rev-vdW-DF2 predicts that Cs2AuScI6 (No. 123) has a volume of the conventional unit cell (Z = 1) of 405.6 Å³.
DFT-PBE gives Mn2Co4TlGa (No. 166) a cell volume (hexagonal axes) of 307.1 Å³, a number of formula units Z of 3 and a volume per atom of 12.80 Å³.
SevenNet-l3i5 (machine-learned potential) gives ZrVN2 (P-3m1) a unit cell volume of 43.29 Å³ and a number of formula units Z of 1.
DFT (r2SCAN) gives Ta3W5 (No. 65) a unit cell volume of 264.5 Å³ and a number of formula units Z of 2.
SevenNet-0+D3(BJ) (machine-learned potential) predicts that Li2CdSiSe2Te2 (No. 42) has a cell volume V (Z = 4) of 828.6 Å³.
r2SCAN+SOC gives HfZrNbN3 (No. 187) a unit cell volume of 136.9 Å³, a number of atoms in the cell of 12 and a volume per atom of 11.40 Å³.
PET-OMat-S (machine-learned potential) gives NdRh2P2 (No. 129) a volume of the unit cell of 166.6 Å³ and a number of atoms in the cell of 10.
DFT (r2SCAN) gives LiCuGe (No. 62) a volume of the unit cell of 179.3 Å³ and a number of formula units Z of 4.
r2SCAN+rVV10 gives C18H12Cl3OP (No. 2) a unit-cell volume (Z = 2) of 798.0 Å³ and a volume per atom of 11.40 Å³.
PET-OMat-S (machine-learned potential) predicts that WMoO6 (C2/m) has a cell volume V of 225.1 Å³ and a number of formula units Z of 2.
DFT (r2SCAN) gives Ga3Al2AsNP3 (No. 20) a volume of the conventional unit cell (Z = 4) of 736.4 Å³.
PBE+D3(BJ) gives InGaSSe (P3m1) a unit cell volume (8 atoms) of 201.2 Å³ and a volume per atom of 25.16 Å³.
rev-vdW-DF2 predicts that GaTeCl7 (No. 143) has a unit cell volume of 295.1 Å³, a number of formula units Z of 1 and a volume per atom of 32.79 Å³.
vdW-DF3-opt1 gives CaMgBiH (P4/nmm) a unit cell volume (8 atoms) of 170.0 Å³.
DFT (r2SCAN) gives WGe2 (No. 139) a volume of the conventional unit cell of 90.39 Å³ and a number of atoms in the cell of 6.
Stillinger-Weber (force field) gives Cd3ZnS3Se (Pm) a unit-cell volume (8 atoms) of 194.3 Å³.